Task: estimate the r2SCAN+U+rVV10 shifted to the HSE06 gap result for Rb₂NaVBr₆ (rubidium sodium vanadium bromide) (Fm3̄m, cubic).
Answer: refractive index extrapolated to infinite wavelength 1.83, high-frequency relative permittivity 3.34, index of refraction n for 589 nm light 1.90, optical absorption edge at 1 μm⁻¹ (direct transitions only) 2.65 eV, theoretical absorption onset relative to the band gap 0.07 eV and optical absorption edge at 10 μm⁻¹ (direct transitions only) 4.41 eV

Task: estimate the r2SCAN+rVV10 shifted to the HSE06 gap result for Sc2Se3 (R-3m).
Answer: refractive index extrapolated to infinite wavelength 2.77, high-frequency relative permittivity 7.65, index of refraction n for 589 nm light 3.09, long-wavelength Δn 0.237, birefringence at 589 nm 0.342 and optical absorption edge at 1 μm⁻¹ (direct transitions only) 2.73 eV

Task: estimate the r2SCAN shifted to the HSE06 gap result for SrZr6O2F22 (P63mc).
Answer: refractive index extrapolated to infinite wavelength 1.67, high-frequency relative permittivity 2.79, index of refraction n for 589 nm light 1.68, long-wavelength Δn 0.045, birefringence at 589 nm 0.049 and Abbe number 64

Task: estimate the r2SCAN+rVV10 shifted to the HSE06 gap result for LaAc2P3 (Immm).
Answer: refractive index extrapolated to infinite wavelength 3.75, high-frequency relative permittivity 14.1, index of refraction n for 589 nm light 3.05, long-wavelength Δn 0.012, birefringence at 589 nm 0.014 and optical absorption edge at 1 μm⁻¹ (direct transitions only) 0.62 eV

Task: estimate the r2SCAN+rVV10 shifted to the HSE06 gap result for CaAg₃Cl₆ (calcium silver chloride) (P1̄, triclinic).
Answer: refractive index extrapolated to infinite wavelength 2.99, high-frequency relative permittivity 8.93, index of refraction n for 589 nm light 1.57, long-wavelength Δn 1.962, birefringence at 589 nm 0.627 and optical absorption edge at 1 μm⁻¹ (direct transitions only) 0.80 eV

Task: estimate the r2SCAN+rVV10 shifted to the HSE06 gap result for PbSnCl₄ (lead tin chloride) (P2₁/c, monoclinic).
Answer: refractive index extrapolated to infinite wavelength 2.16, high-frequency relative permittivity 4.66, index of refraction n for 589 nm light 2.27, long-wavelength Δn 0.008, birefringence at 589 nm 0.010 and Abbe number 14

Q: What does r2SCAN shifted to the HSE06 gap give for Tl₄CaCd₃F₁₂ (thallium calcium cadmium fluoride) (Im3̄m, cubic)?
A: The refractive index extrapolated to infinite wavelength is 1.73, the high-frequency relative permittivity is 3.00, the index of refraction n for 589 nm light is 1.76, the Abbe number is 35, the optical absorption edge at 1 μm⁻¹ (direct transitions only) is 5.43 eV and the theoretical absorption onset relative to the band gap is 0.05 eV.

Task: estimate the r2SCAN+rVV10 shifted to the HSE06 gap result for C₁₀H₁₂Cl₂O₄ (P2₁/c, monoclinic).
Answer: refractive index extrapolated to infinite wavelength 1.75, high-frequency relative permittivity 3.05, index of refraction n for 589 nm light 1.81, long-wavelength Δn 0.419, birefringence at 589 nm 0.551 and optical absorption edge at 1 μm⁻¹ (direct transitions only) 3.52 eV

Q: What does r2SCAN+rVV10 shifted to the HSE06 gap give for Y2SeS2 (Immm)?
A: The refractive index extrapolated to infinite wavelength is 2.37, the high-frequency relative permittivity is 5.62, the index of refraction n for 589 nm light is 2.53, the long-wavelength Δn is 0.113, the birefringence at 589 nm is 0.151 and the Abbe number is 11.

Q: What does r2SCAN shifted to the HSE06 gap give for SrAl2O(BO3)2 (R32)?
A: The refractive index extrapolated to infinite wavelength is 1.52, the high-frequency relative permittivity is 2.32, the index of refraction n for 589 nm light is 1.54, the long-wavelength Δn is 0.041, the birefringence at 589 nm is 0.043 and the Abbe number is 71.

Q: What does r2SCAN+rVV10 shifted to the HSE06 gap give for C22H20N2O18U2 (P-1)?
A: The refractive index extrapolated to infinite wavelength is 1.78, the high-frequency relative permittivity is 3.16, the index of refraction n for 589 nm light is 1.82, the long-wavelength Δn is 0.258, the birefringence at 589 nm is 0.289 and the Abbe number is 20.

Q: What does r2SCAN shifted to the HSE06 gap give for SrBeHf₂N₄ (strontium beryllium hafnium nitride) (Cmcm, orthorhombic)?
A: The refractive index extrapolated to infinite wavelength is 2.63, the high-frequency relative permittivity is 6.89, the index of refraction n for 589 nm light is 2.84, the long-wavelength Δn is 0.122, the birefringence at 589 nm is 0.265 and the optical absorption edge at 1 μm⁻¹ (direct transitions only) is 2.40 eV.

Task: estimate the r2SCAN shifted to the HSE06 gap result for RbMgCl3·6H2O (C2/c).
Answer: refractive index extrapolated to infinite wavelength 1.50, high-frequency relative permittivity 2.24, index of refraction n for 589 nm light 1.51, long-wavelength Δn 0.024, birefringence at 589 nm 0.024 and Abbe number 57

Task: estimate the r2SCAN+rVV10 shifted to the HSE06 gap result for C₁₄H₁₈Br₄GeN₂ (C2/m, monoclinic).
Answer: refractive index extrapolated to infinite wavelength 1.84, high-frequency relative permittivity 3.37, index of refraction n for 589 nm light 1.89, long-wavelength Δn 0.179, birefringence at 589 nm 0.193 and Abbe number 22

Task: estimate the r2SCAN+rVV10 shifted to the HSE06 gap result for BaCeAgSe2S (Cmcm).
Answer: refractive index extrapolated to infinite wavelength 2.36, high-frequency relative permittivity 5.57, index of refraction n for 589 nm light 2.46, long-wavelength Δn 0.051, birefringence at 589 nm 0.061 and optical absorption edge at 1 μm⁻¹ (direct transitions only) 2.62 eV

Task: estimate the r2SCAN shifted to the HSE06 gap result for BaCu2CdF8 (I422).
Answer: refractive index extrapolated to infinite wavelength 1.53, high-frequency relative permittivity 2.33, index of refraction n for 589 nm light 1.54, long-wavelength Δn 0.019, birefringence at 589 nm 0.021 and Abbe number 72

Q: What does r2SCAN+rVV10 shifted to the HSE06 gap give for C₂₈H₁₄Cl₂N₄ (P1̄, triclinic)?
A: The refractive index extrapolated to infinite wavelength is 3.17, the high-frequency relative permittivity is 10.0, the long-wavelength Δn is 2.087, the birefringence at 589 nm is 4.672, the optical absorption edge at 1 μm⁻¹ (direct transitions only) is 0.39 eV and the theoretical absorption onset relative to the band gap is 0.01 eV.

Q: What does r2SCAN shifted to the HSE06 gap give for CuAlO(AsO₄) (P2₁/c, monoclinic)?
A: The refractive index extrapolated to infinite wavelength is 1.68, the high-frequency relative permittivity is 2.82, the index of refraction n for 589 nm light is 1.70, the long-wavelength Δn is 0.088, the birefringence at 589 nm is 0.102 and the Abbe number is 41.
Experimentally, CuAlO(AsO4) (P21/c) has a refractive index of 1.718 (at 589 nm, middle principal value).

Task: estimate the r2SCAN+U shifted to the HSE06 gap result for NaPuVF6 (P-31c).
Answer: refractive index extrapolated to infinite wavelength 1.57, high-frequency relative permittivity 2.46, index of refraction n for 589 nm light 1.64, long-wavelength Δn 0.035, birefringence at 589 nm 0.069 and optical absorption edge at 1 μm⁻¹ (direct transitions only) 2.76 eV

Q: What does r2SCAN+rVV10 shifted to the HSE06 gap give for C₁₂H₆O₄S₂ (P2₁/c, monoclinic)?
A: The refractive index extrapolated to infinite wavelength is 1.97, the high-frequency relative permittivity is 3.88, the index of refraction n for 589 nm light is 2.09, the long-wavelength Δn is 0.181, the birefringence at 589 nm is 0.184 and the Abbe number is 8.9.

Q: What does r2SCAN shifted to the HSE06 gap give for Na₃AlCr₂Se₆ (sodium aluminum chromium selenide) (C2/m, monoclinic)?
A: The refractive index extrapolated to infinite wavelength is 2.68, the high-frequency relative permittivity is 7.19, the index of refraction n for 589 nm light is 3.20, the long-wavelength Δn is 0.273, the birefringence at 589 nm is 0.568 and the optical absorption edge at 1 μm⁻¹ (direct transitions only) is 2.08 eV.

Task: estimate the r2SCAN+rVV10 shifted to the HSE06 gap result for Cs₂SrYbSb₂ (cesium strontium ytterbium antimonide) (P4̄m2, tetragonal).
Answer: refractive index extrapolated to infinite wavelength 2.28, high-frequency relative permittivity 5.21, index of refraction n for 589 nm light 2.59, long-wavelength Δn 0.009, birefringence at 589 nm 0.008 and optical absorption edge at 1 μm⁻¹ (direct transitions only) 2.12 eV

Q: What does r2SCAN+rVV10 shifted to the HSE06 gap give for Cs₂KNbTe₄ (cesium potassium niobium telluride) (I4̄2m, tetragonal)?
A: The refractive index extrapolated to infinite wavelength is 2.38, the high-frequency relative permittivity is 5.64, the index of refraction n for 589 nm light is 2.92, the long-wavelength Δn is 0.019, the birefringence at 589 nm is 0.068 and the optical absorption edge at 1 μm⁻¹ (direct transitions only) is 1.83 eV.

Q: What does r2SCAN shifted to the HSE06 gap give for Li3CaCrN3 (R-3)?
A: The refractive index extrapolated to infinite wavelength is 2.60, the high-frequency relative permittivity is 6.76, the index of refraction n for 589 nm light is 3.35, the long-wavelength Δn is 0.264, the birefringence at 589 nm is 1.825 and the optical absorption edge at 1 μm⁻¹ (direct transitions only) is 1.90 eV.

Task: estimate the r2SCAN shifted to the HSE06 gap result for Rb2ReClF5 (I4mm).
Answer: refractive index extrapolated to infinite wavelength 1.55, high-frequency relative permittivity 2.40, index of refraction n for 589 nm light 1.56, long-wavelength Δn 0.062, birefringence at 589 nm 0.068 and Abbe number 56

Task: estimate the r2SCAN shifted to the HSE06 gap result for Tl2Ag2NpS4 (C2/m).
Answer: refractive index extrapolated to infinite wavelength 2.74, high-frequency relative permittivity 7.53, index of refraction n for 589 nm light 3.23, long-wavelength Δn 0.137, birefringence at 589 nm 0.436 and optical absorption edge at 1 μm⁻¹ (direct transitions only) 2.06 eV

Q: What does r2SCAN shifted to the HSE06 gap give for Na2Mo3Te3O16 (C2)?
A: The refractive index extrapolated to infinite wavelength is 2.13, the high-frequency relative permittivity is 4.52, the index of refraction n for 589 nm light is 2.20, the long-wavelength Δn is 0.082, the birefringence at 589 nm is 0.093 and the Abbe number is 19.

Q: What does r2SCAN shifted to the HSE06 gap give for Sr₂NpO₂N₂ (I4/mmm, tetragonal)?
A: The refractive index extrapolated to infinite wavelength is 2.58, the high-frequency relative permittivity is 6.65, the index of refraction n for 589 nm light is 2.71, the long-wavelength Δn is 0.522, the birefringence at 589 nm is 0.548 and the optical absorption edge at 1 μm⁻¹ (direct transitions only) is 1.79 eV.

Q: What does r2SCAN+rVV10 shifted to the HSE06 gap give for Rb2PbCdBr6 (Fm-3m)?
A: The refractive index extrapolated to infinite wavelength is 1.95, the high-frequency relative permittivity is 3.81, the index of refraction n for 589 nm light is 2.05, the Abbe number is 12, the optical absorption edge at 1 μm⁻¹ (direct transitions only) is 3.51 eV and the theoretical absorption onset relative to the band gap is 0.91 eV.

Q: What does r2SCAN shifted to the HSE06 gap give for Ra₂PbO₄ (radium lead oxide) (I4/mmm, tetragonal)?
A: The refractive index extrapolated to infinite wavelength is 2.13, the high-frequency relative permittivity is 4.52, the index of refraction n for 589 nm light is 2.23, the long-wavelength Δn is 0.084, the birefringence at 589 nm is 0.113 and the optical absorption edge at 1 μm⁻¹ (direct transitions only) is 2.83 eV.

Q: What does r2SCAN shifted to the HSE06 gap give for Sr₂ScInS₅ (strontium scandium indium sulfide) (Cmc2₁, orthorhombic)?
A: The refractive index extrapolated to infinite wavelength is 2.34, the high-frequency relative permittivity is 5.49, the index of refraction n for 589 nm light is 2.47, the long-wavelength Δn is 0.026, the birefringence at 589 nm is 0.041 and the Abbe number is 13.

Q: What does r2SCAN+rVV10 shifted to the HSE06 gap give for C₁₆H₁₀HgN₄S₄ (C2, monoclinic)?
A: The refractive index extrapolated to infinite wavelength is 2.00, the high-frequency relative permittivity is 3.98, the index of refraction n for 589 nm light is 2.08, the long-wavelength Δn is 0.344, the birefringence at 589 nm is 0.409 and the Abbe number is 15.